According to r2SCAN, harmonic, at constant volume, calcite-type indium(III) borate (InBO3) [R3̄c] (element: O) has a harmonic heat capacity at 298 K by r2SCAN of 79.0 J/(mol K).

At the r2SCAN level, CaLaZnSn [F-43m] shows an energy above hull of 117 meV/atom, a cohesive energy of 3.26 eV/atom, a states at Fermi level of 0.76 per eV per atom, an unenhanced Sommerfeld coefficient of 7.16 mJ/(mol K²), a density of 5.42 g/cm³ and a formation energy with spin-orbit coupling of -0.570 eV/atom.

According to r2SCAN, intermetallic Cu₄Au [C2/m] has an energy above hull of 37 meV/atom, a cohesive energy of 3.80 eV/atom, a states at Fermi level of 0.26 per eV per atom, an unenhanced Sommerfeld coefficient of 3.10 mJ/(mol K²), a density of 11.72 g/cm³ and a formation energy with spin-orbit coupling of -0.006 eV/atom.

At the r2SCAN level, the Au₈Al₃ IMC shows a volume change on forming from the elements of -1.98 %, a heat of formation of -288 kJ/mol, an energy above competing phases of -2.1 kJ/mol, a Young's modulus of 98.1 GPa, a bulk modulus of 143 GPa and a shear modulus of 35 GPa.

According to PBEsol+DMFT at 600 K with a fixed double counting, Sc12Co6Ga [Im-3] has a magnetic ions' share of the states at the poorer edge of the gap by DMFT, taken as 0 if there is no gap or a wide band sets it of 0.00 % and an electronic heat capacity coefficient by DMFT of 44.8 mJ/(mol K²).

At the r2SCAN level, Ti8FeAg3 [P4/mmm] shows an energy above hull of 11 meV/atom, a cohesive energy of 4.29 eV/atom, a states at Fermi level of 0.52 per eV per atom, an unenhanced Sommerfeld coefficient of 14.6 mJ/(mol K²) and a density of 6.46 g/cm³.

According to r2SCAN, intermetallic BaSrCa₂Rh [P4/mmm] has an energy above hull of 51 meV/atom, a cohesive energy of 2.87 eV/atom, a states at Fermi level of 0.56 per eV per atom, an unenhanced Sommerfeld coefficient of 6.60 mJ/(mol K²) and a density of 3.45 g/cm³.

At the PBEsol+DMFT level, intermetallic IrNi₃Ag₄ [R3m] shows an electronic heat capacity coefficient γ of 49.968 mJ/(mol K²).

According to r2SCAN+rVV10, 66ZnO-26SiO₂-8WO₃ glass (mol%) (remark: a learned potential made the glass) has a vibrational entropy at 300 K of 2.49 k_B per atom and a zero-point energy of 74.7 meV/atom.

According to r2SCAN+rVV10, rhombohedral diantimony tritelluride (Sb2Te3) has an isochoric heat capacity (50 K) of 75.0 J/(mol K), an isochoric heat capacity (100 K) of 108.0 J/(mol K), an isochoric heat capacity (200 K) of 120.0 J/(mol K), an isochoric heat capacity (298 K) of 122.5 J/(mol K), an isochoric heat capacity (600 K) of 124.0 J/(mol K) and an isochoric heat capacity (1000 K) of 124.5 J/(mol K). Experiment gives it a heat capacity of 30.767 cal/(mol K) (298 K).

At the PBEsol+DMFT level, ZrTaMoSi6 [P2] shows an electronic heat capacity coefficient γ of 7.209 mJ/(mol K²).

At the PBEsol, harmonic level, Sc3AsTe [P21/m] shows a ratio of the lowest phonon gap's upper edge to its lower (1 if there is no gap) by PBEsol of 1, a zero-point energy by PBEsol of 31.5 meV per atom and a vibrational entropy at 298 K by PBEsol of 165.5 J/(mol K).

At the r2SCAN level, glassy Zr₇₇P₂₃ (remark: a learned potential made the glass) shows a states at Fermi level of 0.84 per eV per atom and a bare Sommerfeld coefficient of 2.4 ×10⁻⁴ k_B/K per atom.

At the r2SCAN level, the potassium lithium iridium oxide KLi₆IrO₆ [R3̄m] shows an isochoric heat capacity (50 K) of 25 J/(mol K), an isochoric heat capacity (100 K) of 76 J/(mol K), an isochoric heat capacity (200 K) of 185 J/(mol K), an isochoric heat capacity (298 K) of 252 J/(mol K), an isochoric heat capacity (600 K) of 319 J/(mol K) and an isochoric heat capacity (1000 K) of 337 J/(mol K).

According to PBEsol, yuanjiangite (AuSn) has an entropy at 298.15 K of 97.54 J/(mol K). Experiment gives AuSn (P63/mmc) a standard entropy of 93.7 J/(mol K) (298 K).

According to PBEsol+DMFT, intermetallic TiAl₃Ir₄Co₁₆ [P4̄3m] has an electronic heat capacity coefficient γ of 396.2 mJ/(mol K²).

According to r2SCAN, Ta3S5 [P1] has an energy above hull of 0.0 meV/atom, a cohesive energy of 6.07 eV/atom, a states at Fermi level of 0.06 per eV per atom, an unenhanced Sommerfeld coefficient of 1.12 mJ/(mol K²), a density of 8.05 g/cm³ and a formation energy with spin-orbit coupling of -1.236 eV/atom.

According to r2SCAN, the lanthanum rhodium arsenide LaRh₃As₂ [C2/m] has an energy above hull of 0.0 meV/atom, a cohesive energy of 5.29 eV/atom, a states at Fermi level of 0.34 per eV per atom, an unenhanced Sommerfeld coefficient of 4.74 mJ/(mol K²) and a density of 9.43 g/cm³.

According to PET-OMAD-S (machine-learned potential), InAl2Sb3 [Imm2] has a lowest optical phonon at the zone centre (negative if imaginary) of 46.88 cm⁻¹, a mean linear thermal expansion coefficient at 300 K of 4.116 10⁻⁶/K, a mean Grüneisen parameter at 300 K of 0.456, a heat capacity at constant pressure at 300 K of 139.86 J/(mol K) and an entropy at 298.15 K of 221.46 J/(mol K).

According to r2SCAN, intermetallic Sc₈NiAu₂ [C2/m] has an energy above hull of 28 meV/atom, a cohesive energy of 4.43 eV/atom, a states at Fermi level of 0.46 per eV per atom, an unenhanced Sommerfeld coefficient of 12.0 mJ/(mol K²), a density of 5.84 g/cm³ and a formation energy with spin-orbit coupling of -0.478 eV/atom.

At the r2SCAN level, Ni₈BAs₂ [C2/m] shows an energy above hull of 74 meV/atom, a cohesive energy of 4.62 eV/atom, a states at Fermi level of 0.46 per eV per atom, an unenhanced Sommerfeld coefficient of 12.0 mJ/(mol K²) and a density of 8.83 g/cm³.

According to r2SCAN, intermetallic Gd₂PdPt₃Sn₂ [P3m1] has an energy above hull of 0.0 meV/atom, a cohesive energy of 5.46 eV/atom, a states at Fermi level of 0.46 per eV per atom, an unenhanced Sommerfeld coefficient of 8.56 mJ/(mol K²), a density of 12.6 g/cm³ and a formation energy with spin-orbit coupling of -0.978 eV/atom.

At the r2SCAN level, SrAl4 [I4/mmm] shows an isochoric heat capacity (50 K) of 27.5 J/(mol K), an isochoric heat capacity (100 K) of 66.0 J/(mol K), an isochoric heat capacity (200 K) of 102.0 J/(mol K), an isochoric heat capacity (298 K) of 113.5 J/(mol K), an isochoric heat capacity (600 K) of 121.5 J/(mol K) and an isochoric heat capacity (1000 K) of 123.5 J/(mol K).

At the PBEsol+DMFT level, intermetallic Sn₄Co₂PdNi [Amm2] shows an electronic heat capacity coefficient γ of 16.840 mJ/(mol K²).